1. HgTiO3 (space group R-3c): r²SCAN shifted to the HSE06 gap ordinary-ray index of refraction at a wavelength of 589 nm 2.76, nc(589 nm) 2.65
2. LiAgSrCl4 (space group Imma): r²SCAN+rVV10 shifted to the HSE06 gap index of refraction along a at a wavelength of 589 nm 1.73, b-axis refractive index at 589 nm 1.79, nc(589 nm) 1.75
3. Ba2Ti3Ru4O18 (space group P21/c): r²SCAN shifted to the HSE06 gap b-axis refractive index at 589 nm 2.95, n(589 nm) at 3° from c 3.28, refractive index (589 nm, nearly ⊥ bc plane) 3.43
4. Pb2GeBr6 (space group P-31m): r²SCAN shifted to the HSE06 gap with spin–orbit coupling ordinary-ray index of refraction at a wavelength of 589 nm 2.51, nc(589 nm) 2.38